First-principles data

Compound, Space group, Functional, Highest Gamma-point phonon wavenumber of the calculated cell [1/cm]
NaLiO, "F4̄3m, no. 216", GGA-PBEsol, 471.4